First-principles data

r2SCAN run on W3Mn3C (Fd-3m, no. 227) finished: phonon contribution to the entropy (T = 50 K) = 14.0 J/(mol K), phonon contribution to the entropy (T = 100 K) = 56.7 J/(mol K), phonon contribution to the entropy (T = 200 K) = 135.1 J/(mol K), phonon contribution to the entropy (T = 298 K) = 191.8 J/(mol K), phonon contribution to the entropy (T = 600 K) = 303.8 J/(mol K), phonon contribution to the entropy (T = 1000 K) = 390.6 J/(mol K)
r2SCAN run on NbMn3Ga2C2 (P3m1, no. 156) finished: E above hull = 72 meV/atom, cohesive energy (E_coh) = 4.86 eV atom⁻¹, DOS at the Fermi level = 0.26 per eV per atom, bare Sommerfeld coefficient = 4.88 mJ/(mol K²), theoretical density = 7.10 g/cm³
r2SCAN run on YMgRh4In2 (P4/mmm, no. 123) finished: Cv (T = 50 K) = 57.6 J/(mol K), Cv (T = 100 K) = 132.0 J/(mol K), Cv (T = 200 K) = 177.6 J/(mol K), Cv (T = 298 K) = 188.8 J/(mol K), Cv (T = 600 K) = 196.8 J/(mol K), Cv (T = 1000 K) = 198.4 J/(mol K)
PBEsol+DMFT run on WCo3 (R-3m) finished: electronic specific heat coefficient C_el/T = 16.780 mJ/(mol K²)
PBEsol+DMFT run on Cu2NiO2 (R-3m) finished: electronic specific heat coefficient C_el/T = 11.190 mJ/(mol K²)
PBEsol+DMFT run on Co2Ni9As (P4/mmm, no. 123) finished: electronic specific heat coefficient C_el/T = 239.2 mJ/(mol K²)
PBEsol+DMFT run on MoCo2Ga (I4/mmm, no. 139) finished: electronic specific heat coefficient C_el/T = 18.748 mJ/(mol K²)
r2SCAN run on Pt2In3 phase finished: volume change relative to the constituent elements = -8.05 %, formation enthalpy = -289.5 kJ/mol, formation energy relative to competing phases = 0.70 kJ/mol
r2SCAN run on NiRh6Pd (C2/m, no. 12) finished: E above hull = 54 meV/atom, cohesive energy (E_coh) = 5.12 eV atom⁻¹, DOS at the Fermi level = 1.19 per eV per atom, bare Sommerfeld coefficient = 22.48 mJ/(mol K²), theoretical density = 11.98 g/cm³
r2SCAN run on Pd3BiSe (Imma, no. 74) finished: E above hull = 106 meV/atom, cohesive energy (E_coh) = 3.63 eV atom⁻¹, DOS at the Fermi level = 0.51 per eV per atom, bare Sommerfeld coefficient = 6.00 mJ/(mol K²), theoretical density = 10.29 g/cm³, E_form (SOC) = -0.185 eV atom⁻¹
PBEsol+DMFT run on Ru4Al (I4/m) finished: electronic specific heat coefficient C_el/T = 16.885 mJ/(mol K²)
r2SCAN run on Cu6Zn2Sn (C2/m) finished: E above hull = 79 meV/atom, cohesive energy (E_coh) = 3.27 eV atom⁻¹, DOS at the Fermi level = 0.25 per eV per atom, bare Sommerfeld coefficient = 5.22 mJ/(mol K²), theoretical density = 8.81 g/cm³, E_form (SOC) = 0.012 eV atom⁻¹